First-principles data

compound & space group & case & method & remark & surface formation energy [J/m2] \\
\hline
(131)-oriented monoclinic Y$_{6}$Se$_{5}$ surface & C2/m & Y$_{6}$Se$_{5}$ termination above Y$_{6}$Se$_{5}$ & r²SCAN+rVV10 & - & 0.7 \\
(001)-oriented orthorhombic Ba$_{3}$BPS$_{7}$ surface & Pnma & 2 S termination above P & r²SCAN+rVV10 & - & 0.5 \\
(210)-oriented tetragonal In$_{4}$Se surface & I4/m & - & r²SCAN+rVV10 & - & 0.5 \\
(101)-oriented tetragonal silicon ditelluride surface & I$\bar{4}$2d & - & r²SCAN+rVV10 & may be polar & 0.6 \\
LaZr2N3 & P-3m1 & (01-12) surface & r²SCAN & - & 1.3 \\
(131)-oriented orthorhombic LiMg$_{3}$Zn surface & Cmcm & - & r²SCAN & - & 0.8 \\
(100)-oriented triclinic ordered K$_{2}$Te$_{1.5}$S$_{1.5}$ surface & P1 & - & r²SCAN+rVV10 & - & 0.3 \\
(061)-oriented orthorhombic Fe$_{7}$Ni$_{5}$ surface & Cmmm & - & r²SCAN & - & 2.3 \\